Calculated properties

We ran r2SCAN+rVV10 on the Bi2O2S(021)/MgTe(10-10) interface and found that its work of separation is 0.61 J/m², its minimum interfacial distance is 1.94 Å and its interfacial dipole energy is -1.02 eV.

When tetragonal RbZn4As2P (No. 123) is calculated with r2SCAN (remark: may be too low, without LO-TO splitting), the highest lattice vibrational frequency is 297 cm-1.

When the neutral point defect Vac_{Cl} in trigonal TlMnVCl6 (No. 149) (27-atom cell) is calculated with r2SCAN, the N(E) within ~0.4 eV of E_F is 0.206 states/eV per atom, the near-E_F spin polarization is 100 %, the total spin moment m_s of the cell is 22 Bohr magnetons and the largest local spin magnetic moment μ_spin is 4.540 Bohr magnetons.

We ran r2SCAN+rVV10 on C3H16N6O2S3 (C2/c) and found that its elastic stiffness constant C11 is 31.5 GPa, its elastic stiffness constant C12 is 13.4 GPa, its elastic stiffness constant C13 is 14.9 GPa, its elastic stiffness constant C22 is 28.1 GPa, its elastic stiffness constant C23 is 8.5 GPa and its elastic stiffness constant C33 is 31.6 GPa.

We ran r2SCAN+rVV10 on rhombohedral K3Ce3HfSe8 (No. 166) and found that its valence band edge splitting ΔE_v between spin channels is 1.44 eV and its CBM offset between the two spin channels is 0.12 eV.

We ran r2SCAN+rVV10 on trigonal CuTaNbS4 (No. 156) and found that its d_NN(Cu–S) is 2.18 Å, its d_NN(Ta–S) is 2.45 Å and its d_NN(Nb–S) is 2.46 Å.

When monoclinic LuCuW2O8 (No. 13) is calculated with r2SCAN, the centre of the most intense infrared absorption band is 752 cm-1, the absolute infrared intensity of the most intense band is 2760 km/mol, the total integrated IR intensity is 11248 km/mol and the frequency of the highest polar LO mode is 884 cm-1.

We ran r2SCAN+rVV10 on monoclinic Al3AsSe3 (No. 8) and found that its calculated electronic band gap is 1.54 eV.

When hole transport in hexagonal LaPdP (No. 194) is calculated with r2SCAN + SOC (remark: The undoped crystal's own electrons and holes change the coefficient by 10 μV/K or more up to 10²⁰ per cm³ at 300 K, up to 10²¹ at 600 K and up to 10²¹ at 900 K, and the second set's often at heavier doping and lower temperature too. Those values, of which some even have their sign reversed, hang on the overlap, and on giving electrons and holes the same relaxation time. r2SCAN can close a real gap. HSE06 gives these bands no gap), the Seebeck coefficient S at T = 600 K and doping concentration 1e+20 cm⁻³ is -5 μV K⁻¹ and the Seebeck coefficient S at T = 600 K and doping concentration 1e+21 cm⁻³ is 17 μV K⁻¹.

When trigonal La2PdPt3Ga2 (No. 156) is calculated with r2SCAN, the 5d orbital population per La atom (occupied states) is 2.0, the E_F-referenced center of mass of the occupied La 5d partial DOS is -2.89 eV, the 4f orbital population per La atom (occupied states) is 0.2, the E_F-referenced center of mass of the occupied La 4f partial DOS is -2.41 eV, the 4d orbital population per Pd atom (occupied states) is 9.3 and the E_F-referenced center of mass of the occupied Pd 4d partial DOS is -3.28 eV.

When monoclinic GeSi7 (No. 8) (-1.6% biaxial strain in the (001) plane) is calculated with r2SCAN, the lowest Γ-point phonon frequency excluding acoustic modes (imaginary reported as negative) is 96.47 cm-1.

We ran r2SCAN on tetragonal CaMgIn6 (No. 123) and found that its 5s orbital population per In atom (occupied states) is 1.3, its E_F-referenced center of mass of the occupied In 5s partial DOS is -5.01 eV, its 5p orbital population per In atom (occupied states) is 2.1 and its E_F-referenced center of mass of the occupied In 5p partial DOS is -3.08 eV.

When S on O's site in rock-salt CaO (Fm-3m) (in the growth that favours it most) is calculated with r2SCAN with HSE06 band edges, the formation energy for E_F in the middle of the band gap is 2.07 eV.

We ran PET-OMAD-S (machine-learned potential) on orthorhombic GaAl5Sb6 (No. 21) and found that its volume is 29.0 Å3/atom.

When tetragonal VPd6Ga (No. 123) is calculated with r2SCAN, the elastic stiffness constant C11 is 231 GPa, the elastic stiffness constant C12 is 156 GPa, the elastic stiffness constant C13 is 158 GPa, the elastic stiffness constant C33 is 220 GPa, the elastic stiffness constant C44 is 92.7 GPa and the elastic stiffness constant C66 is 94.9 GPa.

When orthorhombic YNi5Al (No. 62) is calculated with r2SCAN, the volume is 13.2 Å3/atom.

We ran r2SCAN+U on orthorhombic Mn2PaTaO8 (No. 44) and found that its convex hull distance ΔE_hull is 230 meV atom⁻¹, its density is 7.28 g/cm^3 and its formation energy with SOC is -2.716 eV per atom.

We ran r2SCAN on monoclinic Sr5Si2N6 (No. 15) and found that its dimensionless Fröhlich coupling strength for electrons is 1.88, its E_b (electron polaron) is 84 meV, its electron polaron mass is 0.61 m_e, its Fröhlich electron-phonon coupling parameter for holes is 3.67, its E_b (hole polaron) is 168 meV and its average longitudinal optical (LO) phonon energy is 43 meV.

When δ-NiIn is calculated with r2SCAN, the λ at the reflectance dip is 420 nm and the reflectivity at the dip is 29 %.

We ran r2SCAN on orthorhombic Ta5NbMo6 (No. 71) and found that its shear modulus G is 79.5 GPa, its Young's modulus E is 215 GPa, its negative ratio of transverse to axial strain is 0.35, its density is 13.1 g/cm^3, its bulk modulus under hydrostatic loading is 239 GPa and its universal elastic anisotropy index is 0.52.

We ran r2SCAN+rVV10 with HSE06 band edges on the point defect Se_{Cd} in rhombohedral Cd5SeS4 (No. 160) (site 3a at 0 0 0.8, in the growth that favours it most) (remark: further charges may be stable) and found that its formation energy for E_F in the middle of the band gap is 1.82 eV.

We ran r2SCAN+rVV10 on rhombohedral La8Bi3AsTe4 (No. 166) and found that its tellurium 5s density of states at the Fermi energy per eV per tellurium atom is 0.004 and its tellurium 5p density of states at the Fermi energy per eV per tellurium atom is 0.063.

We ran r2SCAN on Zr6RhAl2 (P-62m) and found that its bare plasma frequency ω_pl is 3.69 eV, its Fermi-surface rms average of v_F is 3.13 ×10⁵ m/s, its resistivity–mean free path product (ρλ) is 12.6 ×10⁻¹⁶ Ω m², its plasma frequency along the direction where it is lowest is 2.28 eV, its maximum plasma energy ħω_p is 5.51 eV and its resistivity scaling figure of merit ρλ for the best axis is 6.65 ×10⁻¹⁶ Ω m².

We ran r2SCAN+rVV10 with HSE06 band edges on R-3m RbLuS2(0001) on Fm-3m CaF2(111) and found that its ΔE_v (film relative to the substrate) is 7.78 eV and its ΔE_c (film relative to the substrate) is 1.52 eV.

When orthorhombic diniobium pentoxide (Nb2O5) (No. 19) is calculated with r2SCAN, the highest lattice vibrational frequency is 968 cm-1, the highest LO phonon frequency at Γ is 968 cm-1, the phonon band center is 383 cm-1, the θ_D (from mean phonon frequency) is 735 K, the largest phonon band gap is 72 cm-1 and the vibrational energy at 0 K is 71.2 meV atom⁻¹.

We ran r2SCAN on RuIrGa2 (Fm-3m) and found that its bulk modulus B_0 is 240 GPa.

We ran r2SCAN on Cu2TiIn (P63/mmc) and found that its 5p orbital population per In atom (occupied states) is 2.8 and its E_F-referenced center of mass of the occupied In 5p partial DOS is -3.20 eV.

When triclinic Cu2F5 (No. 2) is calculated with r2SCAN, the elastic stiffness constant C45 is 19.4 GPa, the elastic stiffness constant C46 is -2.8 GPa and the elastic stiffness constant C56 is -3.0 GPa.

When rhombohedral Ca2SBr2 (No. 166) is calculated with HSE06, the calculated electronic band gap is 4.60 eV.

When monoclinic Ba2SrY2Cu2PtO10 (No. 12) is calculated with HSE06, the calculated electronic band gap is 3.55 eV.

We ran r2SCAN on cubic Fe7Co8In (No. 221) and found that its bulk modulus B_0 is 196 GPa.

When chalcopyrite CuBSe2 (No. 122) (at 12 GPa) is calculated with SCAN, the CBM effective mass is 0.40 m_e.